Compound  Space group  System  Method  Remark  Result
IrRhCu6  P-6m2  -  PBE  -  density of states within about 0.2 eV of the Fermi level 0.908 states/eV per atom
Au3Ag  P-3m1, #164  -  AM05  -  density of states within about 0.2 eV of the Fermi level 0.272 states/eV per atom; mean Fermi velocity 13.05 10⁵ m/s
Nb4Si2CN  P-3m1, #164  at the lattice parameters of Nb4Al2CN  revPBE  -  density of states within about 0.2 eV of the Fermi level 0.544 states/eV per atom
WSi2Ru  Fm-3m, #225  -  PBEsol  -  density of states within about 0.2 eV of the Fermi level 0.835 states/eV per atom; mean Fermi velocity 4.741 10⁵ m/s; shear modulus (Hill average) 70.36 GPa; Young's modulus (Hill average) 193.3 GPa; elastic constant C11 382.2 GPa; elastic constant C12 190.5 GPa
A15 V3Ir  Pm-3n  -  LDA  doubtful  density of states within about 0.2 eV of the Fermi level 0.718 states/eV per atom
rock salt ScN  Fm-3m, #225  -  PBE  -  density of states within about 0.2 eV of the Fermi level 0.023 states/eV per atom
NiCu  P4/mmm  on the lattice of AuCu  PBEsol  -  density of states within about 0.2 eV of the Fermi level 1.549 states/eV per atom; mean Fermi velocity 2.162 10⁵ m/s; spin polarisation near the Fermi level -71.67 %; largest spin moment on one atom 0.401 μB
InGaAsP3  P3m1  -  r2SCAN  -  density of states within about 0.2 eV of the Fermi level 0.124 states/eV per atom
Rh2SrP2  I4/mmm, #139  -  PBEsol  -  density of states within about 0.2 eV of the Fermi level 0.555 states/eV per atom; Drude plasma energy (mean over directions) 4.356 eV; Drude plasma energy (in the basal plane) 4.333 eV; Drude plasma energy (along c) 4.401 eV; resistivity times mean free path, ρλ (mean over directions) 13.92 10⁻¹⁶ Ω m²; resistivity times mean free path, ρλ (in the basal plane) 13.43 10⁻¹⁶ Ω m²
perovskite-type Rh3YB  Pm-3m, #221  -  r2SCAN  -  density of states within about 0.2 eV of the Fermi level 0.674 states/eV per atom
Zr2NbCN2  P3m1, #156  -  r2SCAN  -  density of states within about 0.2 eV of the Fermi level 0.305 states/eV per atom
D022 Al3Ti  -  under an applied pressure of 9 GPa  rVV10  -  density of states within about 0.2 eV of the Fermi level 0.411 states/eV per atom; mean Fermi velocity 4.758 10⁵ m/s
IrSi2  -  (111)-cut slab, slab thickness of about 10 Å  r2SCAN  -  density of states within about 0.2 eV of the Fermi level 0.550 states/eV per atom
Ni2GeSi  Pmc21  +1% biaxial strain in the (010) plane  PBEsol  -  density of states within about 0.2 eV of the Fermi level 0.269 states/eV per atom; energy relative to the unstrained cell 1.997 meV/atom; mean in-plane stress, positive in tension 2.518 GPa
AlCuAg  F-43m, #216  at the lattice parameters of RuCuAl  rev-vdW-DF2  -  density of states within about 0.2 eV of the Fermi level 0.360 states/eV per atom; mean Fermi velocity 12.01 10⁵ m/s
D022 Al3Ta  I4/mmm, #139  -  r2SCAN  -  density of states within about 0.2 eV of the Fermi level 0.134 states/eV per atom; Drude plasma energy (mean over directions) 1.949 eV; Drude plasma energy (in the basal plane) 1.930 eV; Drude plasma energy (along c) 1.986 eV; resistivity times mean free path, ρλ (mean over directions) 52.03 10⁻¹⁶ Ω m²; resistivity times mean free path, ρλ (in the basal plane) 58.85 10⁻¹⁶ Ω m²
VZrSi  P4/nmm, #129  (001) slab, 14.5 Å slab  PBEsol  -  density of states within about 0.2 eV of the Fermi level 0.872 states/eV per atom
NbO  Pm-3m, #221  under an applied pressure of 6 GPa  PBEsol  -  density of states within about 0.2 eV of the Fermi level 0.360 states/eV per atom; shear modulus (Hill average) 164.7 GPa; Young's modulus (Hill average) 415.8 GPa; elastic constant C11 632.5 GPa; elastic constant C12 120.6 GPa; elastic constant C44 121.7 GPa
cubic Laves phase Ni2La  -  -  r2SCAN  -  density of states within about 0.2 eV of the Fermi level 0.557 states/eV per atom
cubic ReO3  -  -3% biaxial (111) strain at constant perpendicular cell length  AM05  doubtful  density of states within about 0.2 eV of the Fermi level 0.197 states/eV per atom
Pd3Pb  Pm-3m  -  PBEsol+SOC  doubtful: the average over energy may be far from the value at the Fermi level itself, and can even change the other way  density of states within about 0.2 eV of the Fermi level 0.342 states/eV per atom
sudburyite (PdSb)  P6_3/mmc, #194  +2% biaxial strain parallel to (0001)  LDA  -  density of states within about 0.2 eV of the Fermi level 0.496 states/eV per atom; mean Fermi velocity 7.576 10⁵ m/s; energy relative to the unstrained cell 8.332 meV/atom; mean in-plane stress, positive in tension 3.084 GPa
CoPdSe2  R-3m, #166  +1.2% biaxial strain parallel to (0001)  PBE  -  density of states within about 0.2 eV of the Fermi level 0.916 states/eV per atom; mean Fermi velocity 2.404 10⁵ m/s; energy relative to the unstrained cell 1.802 meV/atom; mean in-plane stress, positive in tension 1.263 GPa
B2 CoAl  Pm-3m  -1.5% biaxial strain in the (001) plane  PBEsol  -  density of states within about 0.2 eV of the Fermi level 0.407 states/eV per atom; mean Fermi velocity 2.977 10⁵ m/s; Drude plasma energy (mean over directions) 4.115 eV; Drude plasma energy (in the basal plane) 3.959 eV; Drude plasma energy (along c) 4.410 eV; resistivity times mean free path, ρλ (mean over directions) 15.55 10⁻¹⁶ Ω m²
Zr2VN3  I4/mmm, #139  -  LDA  not the ground state  density of states within about 0.2 eV of the Fermi level 0.569 states/eV per atom; largest spin moment on one atom 0.000 μB
TiSeTe  -  two-dimensional (2D) nanosheet  LDA  -  density of states within about 0.2 eV of the Fermi level 0.455 states/eV per atom
rock salt ZrC  Fm-3m, #225  shear strain of +2.25% between the [110] and [001] directions  LDA  -  density of states within about 0.2 eV of the Fermi level 0.152 states/eV per atom; mean Fermi velocity 5.423 10⁵ m/s; energy relative to the unstrained cell 3.193 meV/atom; shear stress 3.607 GPa
L21 SnNi2Ti  -  -  PBEsol  -  density of states within about 0.2 eV of the Fermi level 0.651 states/eV per atom; mean Fermi velocity 3.051 10⁵ m/s; shear modulus (Hill average) 41.72 GPa; Young's modulus (Hill average) 115.9 GPa; elastic constant C11 194.8 GPa; elastic constant C12 164.0 GPa
AuPd2In  P-3m1  -  AM05  doubtful  density of states within about 0.2 eV of the Fermi level 0.430 states/eV per atom; mean Fermi velocity 6.462 10⁵ m/s
hexagonal ReB2  P63/mmc  +1% uniaxial strain along [0001], other dimensions held  PBEsol  -  density of states within about 0.2 eV of the Fermi level 0.219 states/eV per atom; Drude plasma energy (mean over directions) 6.114 eV; Drude plasma energy (in the basal plane) 4.535 eV; Drude plasma energy (along c) 8.428 eV; resistivity times mean free path, ρλ (mean over directions) 10.77 10⁻¹⁶ Ω m²; resistivity times mean free path, ρλ (in the basal plane) 17.17 10⁻¹⁶ Ω m²
TaS2  -  two-dimensional (2D) nanosheet, double layer, interlayer rotation 180°, S at the Ta top site  PBE+D3(BJ)  -  density of states within about 0.2 eV of the Fermi level 0.749 states/eV per atom; binding energy of the two layers 0.501 J/m²
Mo2NbW  P2/m, #10  -  LDA  -  density of states within about 0.2 eV of the Fermi level 0.468 states/eV per atom; mean Fermi velocity 7.538 10⁵ m/s